* Na2Ba4W2O11 (Amm2): r2SCAN meta-GGA band gap pressure coefficient -5.1 meV/GPa, theoretical ∂Eg/∂(ln V) 0.38 eV, theoretical V(∂Eg^dir/∂V) -0.70 eV, K 74.6 GPa